First-principles data

SrCaTe4 [P4/nbm] by r2SCAN+rVV10 => Cv (T = 50 K) 78.6 J/(mol K), Cv (T = 100 K) 122.4 J/(mol K), Cv (T = 200 K) 141.6 J/(mol K), Cv (T = 298 K) 145.8 J/(mol K), Cv (T = 600 K) 148.8 J/(mol K), Cv (T = 1000 K) 149.4 J/(mol K)
Sr6Y2Al4O15 [C2] by r2SCAN meta-GGA => Cv (T = 50 K) 111 J/(mol K), Cv (T = 100 K) 259 J/(mol K), Cv (T = 200 K) 435 J/(mol K), Cv (T = 298 K) 524 J/(mol K), Cv (T = 600 K) 624 J/(mol K), Cv (T = 1000 K) 653 J/(mol K)
triclinic C12H8S4 [P-1] by r2SCAN+rVV10 => Cv (T = 50 K) 58 J/(mol K), Cv (T = 100 K) 103 J/(mol K), Cv (T = 200 K) 180 J/(mol K), Cv (T = 298 K) 247 J/(mol K), Cv (T = 600 K) 396 J/(mol K), Cv (T = 1000 K) 485 J/(mol K)
monoclinic TaW3 [P2/m] by r2SCAN meta-GGA => Cv (T = 50 K) 23.6 J/(mol K), Cv (T = 100 K) 64.4 J/(mol K), Cv (T = 200 K) 88.8 J/(mol K), Cv (T = 298 K) 94.4 J/(mol K), Cv (T = 600 K) 98.4 J/(mol K), Cv (T = 1000 K) 99.2 J/(mol K)
1T-zirconium disulphide (ZrS2) [P-3m1] by r2SCAN+rVV10 => Cv (T = 50 K) 14.4 J/(mol K), Cv (T = 100 K) 36.3 J/(mol K), Cv (T = 200 K) 59.7 J/(mol K), Cv (T = 298 K) 67.5 J/(mol K), Cv (T = 600 K) 72.9 J/(mol K), Cv (T = 1000 K) 74.1 J/(mol K); vs lab value: heat capacity = 68.8 J/(mol K) (298 K)
cubic HgCd3Se4 [P-43m] by r2SCAN+rVV10 => Cv (T = 50 K) 93.6 J/(mol K), Cv (T = 100 K) 152.0 J/(mol K), Cv (T = 200 K) 184.8 J/(mol K), Cv (T = 298 K) 192.8 J/(mol K), Cv (T = 600 K) 197.6 J/(mol K), Cv (T = 1000 K) 199.2 J/(mol K)
CdP4 [P21/c] by r2SCAN meta-GGA => Cv (T = 50 K) 28.5 J/(mol K), Cv (T = 100 K) 56.5 J/(mol K), Cv (T = 200 K) 92.0 J/(mol K), Cv (T = 298 K) 107.0 J/(mol K), Cv (T = 600 K) 120.0 J/(mol K), Cv (T = 1000 K) 123.0 J/(mol K)
hexagonal Dy3CuGeS7 [P6_3] by r2SCAN meta-GGA => Cv (T = 50 K) 77 J/(mol K), Cv (T = 100 K) 163 J/(mol K), Cv (T = 200 K) 245 J/(mol K), Cv (T = 298 K) 271 J/(mol K), Cv (T = 600 K) 292 J/(mol K), Cv (T = 1000 K) 296 J/(mol K)
ZnIn2Te2Se2 [P1] by r2SCAN+rVV10 => Cv (T = 50 K) 77.0 J/(mol K), Cv (T = 100 K) 130.2 J/(mol K), Cv (T = 200 K) 161.0 J/(mol K), Cv (T = 298 K) 168.0 J/(mol K), Cv (T = 600 K) 172.9 J/(mol K), Cv (T = 1000 K) 174.3 J/(mol K)
Heusler ScNi2Sn [Fm-3m] by r2SCAN meta-GGA => Cv (T = 50 K) 31.6 J/(mol K), Cv (T = 100 K) 66.8 J/(mol K), Cv (T = 200 K) 89.2 J/(mol K), Cv (T = 298 K) 94.8 J/(mol K), Cv (T = 600 K) 98.4 J/(mol K), Cv (T = 1000 K) 99.2 J/(mol K)
HgO [P3221] by r2SCAN+rVV10 => Cv (T = 50 K) 19.0 J/(mol K), Cv (T = 100 K) 28.0 J/(mol K), Cv (T = 200 K) 37.6 J/(mol K), Cv (T = 298 K) 42.8 J/(mol K), Cv (T = 600 K) 47.8 J/(mol K), Cv (T = 1000 K) 49.0 J/(mol K); vs lab value: HgO (red orthorhombic, Pnma): heat capacity = 44.06 J/(mol K) (single crystal, 298 K)
K3Au3As2 [R-3m] by r2SCAN+rVV10 => Cv (T = 50 K) 107.2 J/(mol K), Cv (T = 100 K) 160.8 J/(mol K), Cv (T = 200 K) 188.0 J/(mol K), Cv (T = 298 K) 194.4 J/(mol K), Cv (T = 600 K) 198.4 J/(mol K), Cv (T = 1000 K) 199.2 J/(mol K)
HfTi3O8 [P-1] by r2SCAN meta-GGA => Cv (T = 50 K) 20 J/(mol K), Cv (T = 100 K) 72 J/(mol K), Cv (T = 200 K) 164 J/(mol K), Cv (T = 298 K) 218 J/(mol K), Cv (T = 600 K) 274 J/(mol K), Cv (T = 1000 K) 289 J/(mol K)
LiLa2VO6 [P-1] by r2SCAN meta-GGA => Cv (T = 50 K) 32 J/(mol K), Cv (T = 100 K) 85 J/(mol K), Cv (T = 200 K) 156 J/(mol K), Cv (T = 298 K) 192 J/(mol K), Cv (T = 600 K) 231 J/(mol K), Cv (T = 1000 K) 242 J/(mol K)
K2AgF4 [P21/c] by r2SCAN meta-GGA => Cv (T = 50 K) 46.9 J/(mol K), Cv (T = 100 K) 100.8 J/(mol K), Cv (T = 200 K) 145.6 J/(mol K), Cv (T = 298 K) 159.6 J/(mol K), Cv (T = 600 K) 170.8 J/(mol K), Cv (T = 1000 K) 172.9 J/(mol K)
Sr(N3)2 [Fddd] by r2SCAN meta-GGA => Cv (T = 50 K) 29.4 J/(mol K), Cv (T = 100 K) 69.3 J/(mol K), Cv (T = 200 K) 102.2 J/(mol K), Cv (T = 298 K) 118.3 J/(mol K), Cv (T = 600 K) 143.5 J/(mol K), Cv (T = 1000 K) 158.2 J/(mol K)